Calculated properties

When Sn2VO5 (space group C2/c, monoclinic) is calculated with r²SCAN+U+rVV10, the unit cell volume is 1592 Å³, the number of atoms in the cell is 128 and the volume per atom is 12.44 Å³. When Mg5RhHg (space group C2/m, monoclinic) is calculated with HSE06 hybrid DFT, the volume of the unit cell (14 atoms) is 284.4 Å³ and the volume per atom is 20.32 Å³. We ran HSE06 hybrid DFT on Pt3Cu (space group I4/mmm, tetragonal) and found that its cell volume (Z = 2) is 115.4 Å³ and its volume per atom is 14.42 Å³. We ran DFT (PBE) on YNiP (space group P63/mmc, hexagonal) and found that its unit-cell volume (12 atoms) is 203.2 Å³. We ran DFT (PBEsol) on TiZr2Cu (space group P4mm) and found that its unit cell volume (Z = 1) is 72.19 Å³. We ran MACE-MPA-0 (machine-learned potential) on CoRu3 (space group P-6m2, hexagonal) and found that its cell volume V (Z = 1) is 53.12 Å³. When Cs2LiScCl6 (space group Fm-3m, cubic) is calculated with r²SCAN+rVV10, the unit cell volume (40 atoms) is 1053 Å³ and the volume per atom is 26.33 Å³. We ran r2SCAN meta-GGA on Rb2GeTeO6 (space group P-31c, trigonal) and found that its cell volume is 308.4 Å³ and its number of atoms in the cell is 20. We ran r²SCAN-L on MgAgPdZn (space group F-43m, cubic) and found that its conventional cell volume is 253.0 Å³, its number of formula units Z is 4 and its volume per atom is 15.81 Å³. When MnSiAl2 (space group I4/mmm, tetragonal) is calculated with HSE12s (remark: doubtful), the volume of the unit cell (Z = 2) is 124.4 Å³ and the volume per atom is 15.55 Å³. When Sc5Ni8B6C7 (space group I4/mmm, tetragonal) is calculated with r2SCAN meta-GGA, the unit cell volume (52 atoms) is 522.6 Å³. When MgCu2 (space group Fd-3m, cubic) is calculated with rVV10, the volume of the conventional unit cell is 353.8 Å³ and the number of atoms in the cell is 24. We ran r2SCAN meta-GGA on Li2BeSi (space group F-43m, cubic) and found that its cell volume (16 atoms) is 189.0 Å³. We ran TM on Pt4Si (space group I4/m) and found that its cell volume (Z = 2) is 148.5 Å³. We ran PET-OMat-S (machine-learned potential) on In6NP2As3 (space group P3m1, trigonal) and found that its unit cell volume is 314.1 Å³ and its number of atoms in the cell is 12. When KGaSnSe4 (space group I222, orthorhombic) is calculated with optB86b-vdW, the cell volume is 427.4 Å³ and the number of atoms in the cell is 14.